[r²SCAN] Ag5VS4Cl2 in Amm2: bandgap pressure coefficient α_P = -13.5 meV/GPa, calculated band-gap deformation potential dE_g/d ln V = 0.70 eV, calculated hydrostatic deformation potential of the lowest direct gap (dE/d ln V) = 0.70 eV, bulk modulus (K) = 51.9 GPa
[r2SCAN+rVV10] rhombohedral NaCaBr3 in #148: bandgap pressure coefficient α_P = 119 meV/GPa, calculated band-gap deformation potential dE_g/d ln V = -2.80 eV, calculated hydrostatic deformation potential of the lowest direct gap (dE/d ln V) = -2.80 eV, bulk modulus (K) = 23.6 GPa
[r²SCAN] hexagonal AgCoS2 in #194: bandgap pressure coefficient α_P = -17.3 meV/GPa, calculated band-gap deformation potential dE_g/d ln V = 1.68 eV, calculated hydrostatic deformation potential of the lowest direct gap (dE/d ln V) = 0.61 eV, bulk modulus (K) = 97.3 GPa
[r2SCAN+U] monoclinic Ba7Fe7F34 in #12: bandgap pressure coefficient α_P = -51.2 meV/GPa, calculated band-gap deformation potential dE_g/d ln V = 2.92 eV, calculated hydrostatic deformation potential of the lowest direct gap (dE/d ln V) = 2.92 eV, relative change in magnetic moment per unit volumetric strain, (dM/M)/(dV/V) = 0.01, bulk modulus (K) = 57.0 GPa
[r²SCAN] monoclinic AuIrS4 in #10: bandgap pressure coefficient α_P = -26.1 meV/GPa, calculated band-gap deformation potential dE_g/d ln V = 1.65 eV, calculated hydrostatic deformation potential of the lowest direct gap (dE/d ln V) = -0.75 eV, bulk modulus (K) = 63.2 GPa
[r2SCAN+rVV10] tetragonal YBiOS2 in #129: bandgap pressure coefficient α_P = -34.7 meV/GPa, calculated band-gap deformation potential dE_g/d ln V = 2.38 eV, calculated hydrostatic deformation potential of the lowest direct gap (dE/d ln V) = 2.42 eV, bulk modulus (K) = 68.5 GPa
[r²SCAN] monoclinic Sr6PN2F3 in #12: bandgap pressure coefficient α_P = 194 meV/GPa, calculated band-gap deformation potential dE_g/d ln V = -5.00 eV, calculated hydrostatic deformation potential of the lowest direct gap (dE/d ln V) = -5.45 eV, bulk modulus (K) = 25.8 GPa
[r2SCAN+rVV10] monoclinic Sr2AlGeP in #11: bandgap pressure coefficient α_P = -16.0 meV/GPa, calculated band-gap deformation potential dE_g/d ln V = 0.61 eV, calculated hydrostatic deformation potential of the lowest direct gap (dE/d ln V) = 1.75 eV, bulk modulus (K) = 37.9 GPa
[r²SCAN] orthorhombic RbLi6(BO3)2F in #62: bandgap pressure coefficient α_P = 114 meV/GPa, calculated band-gap deformation potential dE_g/d ln V = -6.10 eV, calculated hydrostatic deformation potential of the lowest direct gap (dE/d ln V) = -6.22 eV, bulk modulus (K) = 53.5 GPa
[r²SCAN] cubic Bi3Ga5O12 in #230: bandgap pressure coefficient α_P = 19.0 meV/GPa, calculated band-gap deformation potential dE_g/d ln V = -3.12 eV, calculated hydrostatic deformation potential of the lowest direct gap (dE/d ln V) = -3.01 eV, bulk modulus (K) = 165 GPa
[r²SCAN] BaSr2ZrO5 in Immm: bandgap pressure coefficient α_P = 10.7 meV/GPa, calculated band-gap deformation potential dE_g/d ln V = -1.16 eV, calculated hydrostatic deformation potential of the lowest direct gap (dE/d ln V) = -1.20 eV, bulk modulus (K) = 109 GPa
[r²SCAN] monoclinic InB3O6 in #5: bandgap pressure coefficient α_P = 66.7 meV/GPa, calculated band-gap deformation potential dE_g/d ln V = -5.12 eV, calculated hydrostatic deformation potential of the lowest direct gap (dE/d ln V) = -6.43 eV, bulk modulus (K) = 76.7 GPa
[r2SCAN+rVV10] P in P-3m1: bandgap pressure coefficient α_P = -501 meV/GPa, calculated band-gap deformation potential dE_g/d ln V = 8.81 eV, calculated hydrostatic deformation potential of the lowest direct gap (dE/d ln V) = 1.42 eV, bulk modulus (K) = 17.6 GPa; vs measured: P (black, Cmce): bulk modulus = 30.4 GPa (298 K, isothermal)
[r2SCAN+rVV10] hexagonal MoTeSe in #187: bandgap pressure coefficient α_P = 46.9 meV/GPa, calculated band-gap deformation potential dE_g/d ln V = -1.72 eV, calculated hydrostatic deformation potential of the lowest direct gap (dE/d ln V) = -1.72 eV, bulk modulus (K) = 36.6 GPa
[r2SCAN+U] rhombohedral BaCo2(PO4)2 in #148: bandgap pressure coefficient α_P = -4.7 meV/GPa, calculated band-gap deformation potential dE_g/d ln V = 0.32 eV, calculated hydrostatic deformation potential of the lowest direct gap (dE/d ln V) = 0.19 eV, relative change in magnetic moment per unit volumetric strain, (dM/M)/(dV/V) = 0.00, bulk modulus (K) = 67.9 GPa
[r²SCAN] orthorhombic Sr2Mn2O4Te in #62: bandgap pressure coefficient α_P = -3.7 meV/GPa, calculated band-gap deformation potential dE_g/d ln V = 0.26 eV, calculated hydrostatic deformation potential of the lowest direct gap (dE/d ln V) = 0.26 eV, relative change in magnetic moment per unit volumetric strain, (dM/M)/(dV/V) = 0.19, bulk modulus (K) = 71.9 GPa
[r²SCAN] monoclinic Sr2ZnReO6 in #14: bandgap pressure coefficient α_P = 4.0 meV/GPa, calculated band-gap deformation potential dE_g/d ln V = -0.59 eV, calculated hydrostatic deformation potential of the lowest direct gap (dE/d ln V) = -0.53 eV, relative change in magnetic moment per unit volumetric strain, (dM/M)/(dV/V) = 0.66, bulk modulus (K) = 147 GPa
[r2SCAN+rVV10] tetragonal BaBiTe2F in #129: bandgap pressure coefficient α_P = -43.2 meV/GPa, calculated band-gap deformation potential dE_g/d ln V = 1.83 eV, calculated hydrostatic deformation potential of the lowest direct gap (dE/d ln V) = 1.21 eV, bulk modulus (K) = 42.4 GPa
[r2SCAN+rVV10] C7H11N3O5 in P21: bandgap pressure coefficient α_P = -69.3 meV/GPa, calculated band-gap deformation potential dE_g/d ln V = 1.07 eV, calculated hydrostatic deformation potential of the lowest direct gap (dE/d ln V) = 0.77 eV, bulk modulus (K) = 15.4 GPa
[r²SCAN] Y3BiO3 in C2/m: bandgap pressure coefficient α_P = 15.7 meV/GPa, calculated band-gap deformation potential dE_g/d ln V = -1.60 eV, bulk modulus (K) = 102 GPa
[r²SCAN] Ag5Sc2F12 in C2/m: bandgap pressure coefficient α_P = 1.1 meV/GPa, calculated band-gap deformation potential dE_g/d ln V = -0.06 eV, calculated hydrostatic deformation potential of the lowest direct gap (dE/d ln V) = -0.19 eV, relative change in magnetic moment per unit volumetric strain, (dM/M)/(dV/V) = 0.25, bulk modulus (K) = 55.3 GPa
[r2SCAN+U] monoclinic MnNb2O6 (manganese niobate) in #12: bandgap pressure coefficient α_P = -58.7 meV/GPa, calculated band-gap deformation potential dE_g/d ln V = 6.61 eV, calculated hydrostatic deformation potential of the lowest direct gap (dE/d ln V) = 6.87 eV, relative change in magnetic moment per unit volumetric strain, (dM/M)/(dV/V) = 0.06, bulk modulus (K) = 113 GPa
[r²SCAN] monoclinic Ca2Zn(BO3)2 in #12: bandgap pressure coefficient α_P = 42.0 meV/GPa, calculated band-gap deformation potential dE_g/d ln V = -5.17 eV, calculated hydrostatic deformation potential of the lowest direct gap (dE/d ln V) = -5.22 eV, bulk modulus (K) = 123 GPa
[r2SCAN+rVV10] C12H11BrO4 in P-1: bandgap pressure coefficient α_P = -151 meV/GPa, calculated band-gap deformation potential dE_g/d ln V = 1.89 eV, calculated hydrostatic deformation potential of the lowest direct gap (dE/d ln V) = 1.89 eV, bulk modulus (K) = 12.6 GPa